Computed values

| compound | space group | system | method | remark | result |
|---|---|---|---|---|---|
| Ba2 Fe1 O6 Ta1 | P4/mmm | cell parameters taken from Sr₂FeTaO₆ | DFT (LDA) | - | DOS near E_F (about ±0.2 eV) 0.259 states/eV per atom; spin polarisation near the Fermi level -41.35 %; maximum site-projected spin moment 3.087 μ_B |
| SrPtGa3 | Cmcm | (100) surface, 12.6 Å film | rev-vdW-DF2 | doubtful | DOS near E_F (about ±0.2 eV) 0.385 states/eV per atom |
| Cu3Au-type NbIr₃ | - | +1% strain applied along the [110] axis | DFT (LDA) | - | DOS near E_F (about ±0.2 eV) 0.401 states/eV per atom; average v_F 6.186 10⁵ m/s; energy relative to the unstrained structure 2.759 meV/atom; uniaxial stress (tension positive) 5.866 GPa |
| Sr4N4ClF | C2 | - | DFT-HSE06 | - | DOS near E_F (about ±0.2 eV) 0.154 states/eV per atom |
| TaMo | C2/m | (100) surface, 15.9 Å film | r²SCAN+SOC | doubtful | DOS near E_F (about ±0.2 eV) 0.654 states/eV per atom |
| Am2 Br1 Cl1 O2 | P4mm | +2% equibiaxial strain in (100) | DFT-PBEsol | doubtful | DOS near E_F (about ±0.2 eV) 1.652 states/eV per atom; spin polarisation near the Fermi level 100 % |
| C1 Nb1 | P6̄m2 | -1.6% strain applied along the [0001] axis | SCAN | - | DOS near E_F (about ±0.2 eV) 0.786 states/eV per atom; average v_F 3.677 10⁵ m/s |
| Mg3Rh2Zn4 | C2/m | (100) surface, 4.2 Å film | HSE12s | - | DOS near E_F (about ±0.2 eV) 0.454 states/eV per atom |
| RhSn4 | Ccce | (110) surface, 8.3 Å film | DFT (LDA) | - | DOS near E_F (about ±0.2 eV) 0.541 states/eV per atom |
| Ir5 P1 Ti1 | P4/mmm | - | vdW-DF-C09 | - | DOS near E_F (about ±0.2 eV) 0.509 states/eV per atom |
| Mg2NiGa3 | Cmcm | (010) surface, 8.5 Å film | DFT-r2SCAN | doubtful | DOS near E_F (about ±0.2 eV) 0.370 states/eV per atom |
| As1 Mo1 P1 Ta1 | Imm2 | +1.5% strain applied along the [100] axis | r²SCAN+rVV10 | - | DOS near E_F (about ±0.2 eV) 0.357 states/eV per atom; average v_F 5.073 10⁵ m/s |